Q: What does r2SCAN with HSE06 band edges give for cobalt on the indium site (Co(In)) in orthorhombic InLaO₃ (Pnma, orthorhombic)?
A: The (+3/+2) thermodynamic transition level above the valence band edge is 0.28 eV, the (+3/+2) thermodynamic transition level below the conduction band edge is 4.02 eV, the (+2/+1) thermodynamic transition level below the conduction band edge is 3.61 eV, the (+1/0) thermodynamic transition level above the valence band edge is 1.50 eV and the (+1/0) thermodynamic transition level below the conduction band edge is 2.81 eV.

Q: What does r2SCAN with HSE06's shift give for amorphous Si89Y11 oxide (remark: a learned potential made the glass)?
A: The computed optical band gap E_g from the Tauc plot is 6.632 eV and the refractive index at 633 nm is 1.521.

Q: What does HSE06+SOC give for p-type transport in MgO₆TeZn₂ (C2/c, monoclinic)?
A: The S (900 K, doping 1e+18 cm⁻³) is 858 uV/K, the S (900 K, doping 1e+19 cm⁻³) is 660 uV/K, the S (900 K, doping 1e+20 cm⁻³) is 461 uV/K and the S (900 K, doping 1e+21 cm⁻³) is 263 uV/K.

Q: What does PBEsol+SOC give for the (100) face of As₂BaNiTi (I4̄m2, tetragonal) (8.0 Å film)?
A: The maximum local spin moment is 0.531 Bohr magnetons and the maximum absolute local orbital moment is 0.016 Bohr magnetons.

Task: estimate the r2SCAN meta-GGA result for O₂Zr (Pnma, orthorhombic).
Answer: Pugh ratio (K/G) 1.93, longitudinal elastic wave velocity (v_l) 7.06 km/s, shear wave velocity 3.91 km/s, average elastic wave velocity v_m 4.35 km/s, Debye temperature θ_D 567 K and minimum phonon thermal conductivity 1.6 W/m-K
Experimentally, O2Zr (phase not stated) has a longitudinal speed of sound of 7020 m/s (ceramic, sample density 5.70 g/cm3) and a transverse speed of sound of 3660 m/s (ceramic, sample density 5.70 g/cm3).

Q: What does CAM-B3LYP give for GeK₂PbSnTe₄ (Cm, monoclinic)?
A: The computed band gap E_g is 3.9 eV.

Q: What does rVV10 give for Br₆CdV₂ (C2/m, monoclinic) (remark: not the ground state)?
A: The volume per atom is 27 Å³/atom.

Q: What does r2SCAN+rVV10 with HSE06 band edges give for 1L-PtS₂ contacted by Re (0001) (remark: this method failed a lab check: a barrier's change between two contacts, against spectra)?
A: The n-type SBH is 1.249 eV and the p-type SBH is 1.401 eV.

Task: estimate the HSE06 hybrid DFT result for Br₄INa₅ (I4/mmm, tetragonal).
Answer: computed direct band gap 4.99 eV, computed band gap in the presence of spin-orbit coupling 4.66 eV and computed direct band gap with SOC 4.66 eV

Q: What does r2SCAN+rVV10 give for chalcopyrite As₂MgSi?
A: The computed Kane energy E_P of the lowest direct interband transition is 0.00 eV.

Q: What does PBE0 give for Mg3V2O8 (Cmce)?
A: The computed band gap E_g is 5.7 eV.
When it is measured, the optical gap is 3.85 eV (fundamental absorption boundary, optical absorption).

Q: What does r2SCAN+rVV10 give for AsCaMgPSr (Cmc2₁, orthorhombic)?
A: The spontaneous polarization is 14.3 μC/cm2, the upper limit of the energy barrier to polarisation reversal is 62.3 meV atom⁻¹, the upper bound to the double-well depth of the polar distortion is 62.3 meV atom⁻¹, the upper bound on the ideal switching field is 46.8 MV/cm and the energy of the nonpolar reference structure relative to the polar phase is 62.3 meV atom⁻¹.

Task: estimate the r2SCAN meta-GGA result for Mo₅NbV₆ (Cmmm, orthorhombic).
Answer: orbital-resolved DOS at E_F for Nb 4d (eV⁻¹ per Nb atom) 0.84, orbital-resolved DOS at E_F for V 3d (eV⁻¹ per V atom) 0.86 and orbital-resolved DOS at E_F for Mo 4d (eV⁻¹ per Mo atom) 0.55

Q: What does r2SCAN meta-GGA give for Pd6GaAl (P4/mmm)?
A: The D(E_F) is 0.77 per eV per atom.

Q: What does HSE06+D3(BJ) give for C₅H₁₂N₂S (P2₁/c, monoclinic)?
A: The computed min. direct gap is 5.160 eV and the direction-averaged hole mass m_h (harmonic mean) is 3.467 mₑ.

Task: estimate the r2SCAN meta-GGA result for Cu₃S₃SeV (R3m, rhombohedral) (+1.5% uniaxial strain along [11-20]).
Answer: minimum optical phonon frequency ω_min at the Γ point (imaginary modes negative) 87.40 1/cm, mean high-frequency relative permittivity 7.034 and long-wavelength refractive index n_∞ averaged over polarisation directions 2.652

Q: What does r2SCAN+rVV10 give for AgGaMgSe₃ (Cm, monoclinic)?
A: The energy above the ground-state hull is 37 meV atom⁻¹, the cohesion energy is 3.48 eV atom⁻¹ and the density ρ is 4.84 g/cm^3.

Q: What does r2SCAN meta-GGA give for Ca₂Pt₇ScSi₃ (I4̄m2, tetragonal)?
A: The C_abs/V of a small sphere in water (400–700 nm) is 15 μm²/μm³ and the C_abs/V of a small sphere in water (700–1350 nm) is 4.3 μm²/μm³.

Q: What does r2SCAN meta-GGA give for Lu2Si2O7 (C2/m)?
A: The minimum optical phonon frequency ω_min at the Γ point (imaginary modes negative) is 90.82 1/cm, the mean high-frequency relative permittivity is 3.102 and the long-wavelength refractive index n_∞ averaged over polarisation directions is 1.761.
Measurements on Lu2Si2O7 (C2/m) find a refractive index of 1.74 (Ce-doped).

Task: estimate the r2SCAN meta-GGA result for Ca₄O₆Ru (R3̄c, rhombohedral) (at 600 K).
Answer: κ_L along a 2.3 W/m-K, b-axis lattice thermal conductivity 2.3 W/m-K and c-axis phonon thermal conductivity k_ph 3.8 W/m-K

Task: estimate the DFT (PBEsol) result for LiPSSe (Pm, monoclinic).
Answer: volume per atom 18 Å³/atom

Task: estimate the r2SCAN meta-GGA result for sulfur in an interstitial position (Sᵢ) in Cu₃Pt₅ (R3̄m, rhombohedral).
Answer: volume change on inserting one S atom 14.8 Å³ and change in the cell's net magnetic moment due to a single sulfur interstitial 0.00 Bohr magnetons

Q: What does HSE06 hybrid DFT give for Ag2LaYS4 (I-4m2)?
A: The density ρ is 4.972 g/cm^3, the nearest-neighbor distance averaged over all atoms is 2.744 Å, the cell parameter a is 5.484 Å, the c is 12.70 Å and the avg. NN distance at the Ag site (6 neighbors) is 3.019 Å.

Q: What does r2SCAN meta-GGA give for BaCrHfO₆ (P1̄, triclinic)?
A: The computed band gap E_g is 2.3 eV.

Q: What does r2SCAN+rVV10 give for O₈Pt₃Zn (R3̄m, rhombohedral)?
A: The unscreened intraband plasma energy is 1.82 eV, the minimum Drude plasma frequency over polarization directions is 0.98 eV, the lowest-energy plasmon is 9.87 eV, the solar-weighted absorptance of an optically thick sample is 77 %, the T_vis of a 10 nm film is 75 % and the width of the photon-energy range with hyperbolic dispersion is 0.00 eV.

Task: estimate the r2SCAN+rVV10 result for Ba₂SeTe (R3̄m, rhombohedral) (at 600 K).
Answer: third-order anharmonic force in classically sampled thermal configurations as a percent of the harmonic force 28, 4ph percentage of the scattering rate of heat-carrying modes 23 and tunnelling contribution as a percentage of thermal conductivity 4

Task: estimate the r2SCAN+rVV10 result for a film of Li₂O (111) (Fm3̄m) on 6H SiC (0001)B.
Answer: work of separation per unit area 2.27 J/m2, minimum interfacial distance 1.65 Å and dipole-induced potential shift at the interface -3.07 eV

Q: What does PET-MAD-S 1.6 (machine-learned potential) give for AgF₄Sr (I4/mcm, tetragonal) (on the lattice of CaAgF4)?
A: The minimum optical phonon frequency ω_min at the Γ point (imaginary modes negative) is 88.03 1/cm.

Task: estimate the Boltzmann equation in r2SCAN result for Al₄Ga₂O₉ (C2/m, monoclinic) (temperature: 300, grain: 1).
Answer: direction-averaged lattice contribution to the thermal conductivity at 300 K from Boltzmann transport theory at the r2SCAN level 20.29 W/m-K, lowest directional κ_L at 300 K (r2SCAN, phonon BTE) 17.63 W/m-K, κ_L anisotropy (max/min) at 300 K from the r²SCAN phonon BTE 1.26, mean relative phonon linewidth at 300 K (BTE, r2SCAN) 0.85 %, proportion of κ_L due to wave-like phonon tunnelling at 300 K (Boltzmann equation, r2SCAN) 3.63 % and κ_l,avg at T = 300 K and grain size d = 1 nm from r²SCAN Boltzmann transport calculations 1.80 W/m-K

Task: estimate the HSE06 hybrid DFT result for the (100) face of Ir₃Ni (I4/mmm, tetragonal) (9.4 Å film) (remark: doubtful: it includes the strain energy of another functional's geometry).
Answer: surface energy 3.1 J/m2

Task: estimate the r2SCAN+rVV10 result for C22H14BrN3 (Cc).
Answer: electric field gradient (EFG) V_zz at bromine nuclei 73.3 ×10²¹ V/m², (V_xx − V_yy)/V_zz at the Br site 0.10, absolute value of the nuclear quadrupole coupling constant of bromine 547 MHz and highest Br NQR frequency 274 MHz

Task: estimate the r2SCAN+U and HSE06 result for ErFeO₃ orthoferrite.
Answer: wavenumber of the most intense infrared band 324 1/cm, intensity of the strongest IR band 933 km/mol, sum of IR intensities 4877 km/mol and highest polar longitudinal optical phonon frequency 675 1/cm